Simulation summary

rMS-RPBEl predicts that a vacancy-ordered double perovskite Cs2HfBr6(111) slab (Fm-3m) (film 18.7 angstroms in thickness) has a surface IP of 6.29 eV. In the lab, Ni (Fm-3m) shows a band gap of 0 eV (a metal, no gap). r2SCAN+rVV10 predicts that gamma-Ni has a calculated electronic band gap of 0.00 eV. r2SCAN+rVV10 predicts that a Co2Zr25Br48(01-12) slab (R3m) has an E_surf of 0.43 J m-2. r²SCAN predicts that NiAs-type MoN (P63/mmc) has a density of states at the Fermi energy of 0.45 per eV per atom. PBEsol predicts that NaMnSb (P4/nmm) (remark: not the ground state; without LO-TO splitting) has a top zone-centre optical mode of 194 cm^-1. r²SCAN predicts that an YScAl2(100) slab (P4/mmm) (outermost layer 2 Al, subsurface YSc) has a work function φ of 3.94 eV. r²SCAN predicts that CaLaCu4 (Immm) has a NN Cu–Cu separation of 2.43 Å, a nearest-neighbour Ca–Cu distance of 3.11 Å and a nearest-neighbour La–Cu distance of 3.12 Å. r²SCAN gives Tl3CO3F (P63/m) a formation energy per atom of -1.40 eV per atom.